Calculated properties

With r2SCAN meta-GGA, we obtain for Ba2Cu3F12 [P-1, #2] a conduction-band effective mass at 2° from [11−1] of 0.52 m_0 and a conduction-band effective mass at 19° from [1−11] of 16 m_0.
Calculations on Cs3RbW2S8 [P-3m1, #164] with r2SCAN+rVV10 yield an effective mass of electrons in the (001) plane of 1.4 m_0 and an effective mass of electrons along the crystallographic c axis of 2.4 m_0.
Calculations on BaBe2(BO3)2 [C2/c, #15] with r2SCAN meta-GGA yield an electron m* at 6° relative to the a axis of 0.53 m_0, an electron m* (∥ b) of 0.81 m_0 and a me* (6° from c*) of 0.90 m_0.
With r2SCAN meta-GGA, we obtain for CaH4As2O8 [P-1] a conduction-band effective mass 14° off the ac-plane normal of 0.51 m_0, an effective electron mass at 2° to the c direction of 0.52 m_0 and an electron eff. mass (4° off the (100) normal) of 0.53 m_0.
With r2SCAN+rVV10, we obtain for ZnSnSbP [Cc, #9] an effective electron mass at 2° to the c direction of 0.070 m_0, an electron m* (∥ b) of 0.096 m_0 and an electron eff. mass (2° off the (100) normal) of 0.17 m_0.
With r2SCAN+rVV10, we obtain for Rb2Tm2ZrS6 [C2/m, #12] an electron m* (∥ b) of 0.49 m_0, an electron eff. mass (3° off the (100) normal) of 0.80 m_0 and an effective electron mass at 3° to the c direction of 1.8 m_0.
Calculations on CsTlHgBr6 [P312, #149] with r2SCAN+rVV10 yield an effective mass of electrons in the (001) plane of 1.1 m_0 and an effective mass of electrons along the crystallographic c axis of 1.0 m_0.
With r2SCAN meta-GGA, we obtain for GeF3 [R-3, #148] an effective mass of electrons in the (001) plane of 1.0 m_0 and an effective mass of electrons along the crystallographic c axis of 0.72 m_0.